GGA-PBEsol gives RbIrS2 (space group R-3m) a lowest optical phonon at the zone centre (negative if imaginary) of 79.47 cm⁻¹. r²SCAN gives Ti2TaPt3 (space group Imma) a bulk modulus of 226 GPa. r²SCAN gives Cd5SSe3Te (space group R3m) (+2.4% [11-20] uniaxial strain) a lowest optical phonon at the zone centre (negative if imaginary) of 21.58 cm⁻¹. r2SCAN+rVV10 gives Bi3O2Se3 (space group I4/mmm) a distance to the next valence band of 0.15 eV. r2SCAN+rVV10 predicts that a-(SiO2)0.802(B2O3)0.168(Li2O)0.03 (remark: a learned potential made the glass) has a density of 2.159 g/cm³, a Young's modulus of 54.867 GPa, a mean coordination of the cations of 3.719, a mean bond length of 1.586 Å and a formation energy of -2.842 eV/atom. r²SCAN predicts that K2O (space group P63/mmc) has a density of 2.70 g/cm³, an energy above competing phases of 113 meV/atom and a cohesive energy of 2.57 eV/atom. Experiment gives K2O (CaF2 type, Fm-3m) a density of 2.32 g/cm³. Experiment gives K2O (Fm-3m) a cohesive energy of 2.73 eV per atom (atomization enthalpy at 298 K, from measured heats, thermochemical cycle). r2SCAN+rVV10 predicts that TaNbCS2 (space group P3m1) has a shear modulus of 47.8 GPa, a Young's modulus of 119 GPa, a Poisson ratio of 0.24, a density of 7.24 g/cm³, a hydrostatic bulk modulus of 57.9 GPa and a universal anisotropy index of 6.7. r2SCAN+rVV10 with HSE06 band edges predicts that an Al vacancy in Ga4AlSb5 (space group R3m) has a transition level above valence band (-2/-3) of 0.56 eV and a transition level below conduction band (-2/-3) of 0.41 eV. r2SCAN+rVV10 gives TlRhBr6 (space group C2/m) a calculated least direct gap with spin-orbit coupling of 1.36 eV. r2SCAN+rVV10 predicts that hexagonal Zr2InN(0001) grown on cubic CeO2(111) (remark: this method failed a lab check: work of separation) has a work of separation of 3.24 J/m². v2-sregTM predicts that MgTe (space group R-3m) has a calculated smallest direct gap of 2.578 eV. Experimentally, MgTe (zincblende, F-43m) has a band gap of 3.4 eV (direct, low temperature). r2SCAN+U shifted to the HSE06 gap gives Ba2CoSbO6 (space group I4/mmm) a refractive index at long wavelengths of 2.18, an electronic permittivity of 4.73, a refractive index at 589 nm of 2.31, a birefringence at long wavelengths of 0.242, a birefringence at 589 nm of 0.353 and a Abbe number of 9.1. HSE06 with spin–orbit coupling gives negative charge carriers (e⁻) in CaYCuSe2S (space group Cmcm) a Seebeck coefficient at 900 K (doping 1e+18 per cm³) of -582 μV/K, a Seebeck coefficient at 900 K (doping 1e+19 per cm³) of -384 μV/K, a Seebeck coefficient at 900 K (doping 1e+20 per cm³) of -196 μV/K and a Seebeck coefficient at 900 K (doping 1e+21 per cm³) of -62 μV/K. r2SCAN with spin–orbit coupling gives TaNbO5 (space group Pnma) a valence spin splitting of 0.00 meV, a valence spin splitting coefficient α of 0.00 eV Å, a conduction spin splitting of 0.00 meV and a conduction spin splitting coefficient α of 0.00 eV Å. r2SCAN with spin–orbit coupling gives Tl2B2S5 (space group Cmcm) a valence spin splitting of 0.00 meV, a valence spin splitting coefficient α of 0.00 eV Å, a conduction spin splitting of 0.00 meV and a conduction spin splitting coefficient α of 0.00 eV Å. r2SCAN+U gives LuTiO3 (space group Pnma) (at T = 300 K) a median free path (heat carriers) of 31 nm, a median speed (heat carriers) of 2.7 km/s and a median lifetime (heat carriers) of 10 ps. r²SCAN predicts that VMo2Rh9 (space group P4/mmm) has a plasma frequency of 5.30 eV, a rms Fermi velocity of 4.78 ×10⁵ m/s, a resistivity times mean free path of 9.02 ×10⁻¹⁶ Ω m², a lowest plasma frequency of 4.97 eV, a highest plasma frequency of 5.46 eV and a resistivity times mean free path along best axis of 8.62 ×10⁻¹⁶ Ω m². r2SCAN+rVV10 with HSE06 band edges predicts that trigonal Sm2O2S(01-11)/rhombohedral LaCuO2(01-12) (remark: 4f levels left out) has a valence offset (film less substrate) of 0.211 eV and a conduction offset (film less substrate) of 0.327 eV. r²SCAN gives Pd3Sn2 (space group Ibam) an interband ε2 (0.5 eV) of 121, an interband ε2 (0.75 eV) of 56, an interband ε2 (1 eV) of 37, an interband ε2 (1.25 eV) of 32, an interband ε2 (1.5 eV) of 22 and an interband ε2 (2 eV) of 16. r²SCAN gives KCr3Se3 (space group P63/m) an electron density of states mass of 3.2 m_e, an effective density of conduction states at 300 K of 1.5e+20 per cm³, a distance to the next conduction band of its spin of 0.03 eV, a hole mass of 5.9 m_e, a hole density of states mass of 9.2 m_e and an effective density of valence states at 300 K of 7e+20 per cm³. r²SCAN gives Cu3Te2S (space group Cmcm) an electrons per atom (filled shells, S 3p) of 5.0 and a band centre from the Fermi level (filled shells, S 3p) of -4.12 eV. HSE predicts that Mo3Hg (space group Pm-3n) has a density of states within about 0.2 eV of the Fermi level of 0.426 states/eV per atom. r²SCAN gives ZnTiSiO5 (space group Cc) an elastic constant (C11) of 170 GPa, an elastic constant (C12) of 124 GPa, an elastic constant (C13) of 86.2 GPa, an elastic constant (C22) of 283 GPa, an elastic constant (C23) of 101 GPa and an elastic constant (C33) of 177 GPa. r²SCAN gives AlVO4 (space group I-4) a largest Pockels coefficient of 2.77 pm/V, a largest n3r of 10.8 pm/V and a largest n3r over the permittivity along the field of 2.41 pm/V.